Simulation summary

Crystal & Symmetry & Case & Functional & Result \\
\hline
tetragonal V$_2$Pd$_5$Cu & P4/mmm & double counting: fixed, bands: pbesol, kelvin: 600 & PBEsol+DMFT at 600 K with a fixed double counting & percentage of magnetic-ion-derived states at the poorer edge of the DMFT gap E$_g$, reported as 0 if E$_g$ is zero or set by a wide band 0.00 % \\
Fr2NaEuCl6 & Fm-3m & - & r²SCAN+rVV10 & distance to the convex hull 0.0 meV per atom; density ρ 4.42 g/cm³; heat of formation with spin-orbit effects included -2.364 eV per atom \\
monoclinic BaZn(PO$_4$)F & Cc & - & r²SCAN & volume 14 Å^3/atom \\
monoclinic BiZn$_{24}$Ga$_{23}$O$_{24}$N$_{24}$ & Cm & - & HSE & calculated E$_{gap}$ 2.1 eV \\